layered LiCoO2 [R-3m, rhombohedral]
functional: PBE+U
unit cell volume (hexagonal axes, Z = 3): 98.76 Å³
volume per atom: 8.230 Å³

RhTi23O48 [Cm, monoclinic]
functional: r2SCAN+U
volume of the conventional unit cell (Z = 2): 1727 Å³
volume per atom: 11.99 Å³

Sr4La2Bi3O2 [I4/mmm, tetragonal]
functional: r2SCAN+rVV10
unit cell volume (Z = 2): 659.6 Å³

W2TiReS8 [P3m1, trigonal]
functional: PBE+D3(BJ)
volume of the conventional unit cell (Z = 1): 209.7 Å³

Ni2Co3In3 [P-62m]
functional: r2SCAN meta-GGA
conventional cell volume: 121.7 Å³
number of formula units Z: 1
volume per atom: 15.21 Å³

PtAu3 [P4/mmm, tetragonal]
functional: SCAN+rVV10
unit cell volume: 65.38 Å³
number of formula units Z: 1

SbBiSe2Te [R3m, rhombohedral]
functional: PBE+D3(BJ)
unit-cell volume (hexagonal axes): 432.1 Å³
number of formula units Z: 3
volume per atom: 28.81 Å³

hcp Ni
functional: DFT (PBEsol)
volume of the conventional unit cell: 20.80 Å³
number of atoms in the cell: 2
volume per atom: 10.40 Å³

Ag5S2Cl [C2/m, monoclinic]
functional: HSE06 hybrid DFT
volume of the unit cell (Z = 2): 344.1 Å³

Ag2FCl [P4/mmm, tetragonal]
functional: DFT-LDA
volume of the conventional unit cell (Z = 1): 65.85 Å³

LuThBi [I4/mmm]
functional: r2SCAN+rVV10
unit cell volume: 350.4 Å³
number of atoms in the cell: 12

Mn2FeGa [P4/mmm, tetragonal]
functional: MACE-MPA-0 (machine-learned potential)
conventional cell volume (4 atoms): 51.04 Å³

La2HfZrGe2 [Immm]
functional: DFT (PBEsol)
cell volume V: 290.6 Å³
number of formula units Z: 2

In3Al2P4As [Cm, monoclinic]
functional: DFT (PBEsol)
volume of the unit cell: 476.5 Å³
number of formula units Z: 2

wurtzite GaP [P63mc]
functional: DFT (PBE)
volume of the unit cell: 83.44 Å³
number of atoms in the cell: 4

PtPd2 [P-3m1, trigonal]
functional: r2SCAN meta-GGA
cell volume V (3 atoms): 45.01 Å³
volume per atom: 15.00 Å³

CdS [R3m]
functional: SevenNet-0 (machine-learned potential)
volume of the conventional unit cell (hexagonal axes, Z = 12): 629.9 Å³

NbPt3 [I4/mmm, tetragonal]
functional: HSE06 hybrid DFT
unit-cell volume (8 atoms): 123.7 Å³
volume per atom: 15.46 Å³

RbK5F6 [C2/m]
functional: r2SCAN meta-GGA
cell volume V: 465.6 Å³
number of formula units Z: 2
volume per atom: 19.40 Å³

Cd4LaGd3Pd8 [Pm-3m, cubic]
functional: DFT (PBEsol)
cell volume V: 308.1 Å³
number of formula units Z: 1
volume per atom: 19.26 Å³

MgHgPb2P4 [I-4, tetragonal]
functional: r2SCAN0
unit-cell volume: 416.5 Å³
number of formula units Z: 2
volume per atom: 26.03 Å³

Mg2AgInSe4 [I-42m, tetragonal]
functional: optB88-vdW
conventional cell volume (16 atoms): 446.5 Å³
volume per atom: 27.91 Å³

half-Heusler ScAuSn [F-43m]
functional: DFT (PBEsol)
cell volume V (Z = 4): 264.6 Å³
volume per atom: 22.05 Å³

spinel Li2MnCl4
functional: r2SCAN+U+rVV10
unit cell volume: 1137 Å³
number of formula units Z: 8
volume per atom: 20.30 Å³

AlGaSb2 [P3m1, trigonal]
functional: DFT (PBEsol)
cell volume V: 115.7 Å³
number of formula units Z: 1
volume per atom: 28.93 Å³

CaAlSi [I41md, tetragonal]
functional: r2SCAN meta-GGA
cell volume: 263.2 Å³
number of formula units Z: 4

Li4CuF5 [I4/mmm]
functional: SevenNet-l3i5 (machine-learned potential)
conventional cell volume: 192.1 Å³
number of atoms in the cell: 20

Tl2(OH)Br [P21/m]
functional: r2SCAN+rVV10
cell volume V: 221.8 Å³
number of atoms in the cell: 10
volume per atom: 22.18 Å³

TiNF [P4/nmm]
functional: r2SCAN+D4
volume of the unit cell (6 atoms): 68.76 Å³
volume per atom: 11.46 Å³

YSeS [P1, triclinic]
functional: DFT (PBEsol)
volume of the unit cell: 143.3 Å³
number of formula units Z: 2

Zn3CdTe2Se2 [Fmm2, orthorhombic]
functional: Stillinger-Weber (force field)
cell volume: 858.4 Å³
number of formula units Z: 4

AuSbS [C2/m]
functional: r2SCAN meta-GGA
volume of the conventional unit cell (12 atoms): 286.8 Å³
volume per atom: 23.90 Å³